Computed values

| Crystal | Symmetry | Case | Method | Remark | Result |
|---|---|---|---|---|---|
| CaVMoO6 | Cc | - | r2SCAN+U | - | E above hull 93 meV/atom; density ρ 4.17 g/cm^3 |
| R-3m MgAl2Se4(0001) on P42/m La2Pd2O5(100) | - | - | r2SCAN+rVV10 | - | work of separation per unit area 0.33 J/m2; shortest interatomic distance across the interface 3.00 Å; interface dipole -0.02 eV |
| RhPdCu2Sn8Sb4 | I4/mmm | (105) facet | r²SCAN | perhaps lowered by a distortion | surface energy γ 0.3 J/m2 |
| MoMnCo6 | Pmm2 | - | r²SCAN | - | avg. Bader vol. (Mo) 13.5 Å^3; avg. Bader vol. (Mn) 10.5 Å^3; avg. Bader vol. (Co) 11.4 Å^3 |
| Zn3CdO2SeS | P1 | - | SevenNet-0 (machine-learned potential) | - | Voigt–Reuss–Hill shear modulus 24.01 GPa; Young's modulus (Voigt–Reuss–Hill average) 64.90 GPa; ω_max(Γ) of the simulation cell 399.2 cm-1; excess enthalpy over a mechanical mixture of C2 Zn3CdO2S2 and C2 Zn3CdO2Se2 5.951 meV/atom; Poisson's ratio (Voigt–Reuss–Hill average) 0.351; longitudinal sound speed in the polycrystalline material 4.460 km s⁻¹ |
| LaAu3Si2 | C2/m | - | r²SCAN | - | bare conduction-electron plasma energy E_p 3.62 eV; smallest eigenvalue of the unscreened plasma frequency tensor 2.65 eV; energy of the lowest plasmon mode 13.69 eV; absorptance averaged over the solar spectrum in the opaque limit 43 %; luminous transmittance T_lum for a 10 nm thin film 25 %; spectral width of the indefinite-permittivity range 0.00 eV |
| ScCdNi4 | F-43m | - | HSE03 | - | density of states within about 0.2 eV of the Fermi energy 0.454 states/eV per atom |
| (NHXeSF5)(AsF6) | P-1 | - | r2SCAN+rVV10 | - | calculated E_g^dir 3.11 eV; calculated E_gap with SO coupling 3.10 eV |
| Dy3Rh3Ga8 | Immm | - | r²SCAN | - | 5d-projected electron count per Dy site in the occupied bands 2.1; occupied Dy 5d band centre relative to E_F -2.66 eV; 4d-projected electron count per Rh site in the occupied bands 8.3; occupied Rh 4d band centre relative to E_F -2.61 eV; 4s-projected electron count per Ga site in the occupied bands 1.0; occupied Ga 4s band centre relative to E_F -6.96 eV |
| BaZn3Al2 | P6/mmm | (11-20) facet | r2SCAN+rVV10 | - | work function 3.4 eV |
| BaInNb2O6 | Fm-3m | wavelength: 633, thickness: 10 | r²SCAN | - | polarised reflectance contrast ΔR at 633 nm 0 points |
| MoRu | P-3m1 | - | r2SCAN+SOC | - | volume per atom 15 Å³ per atom |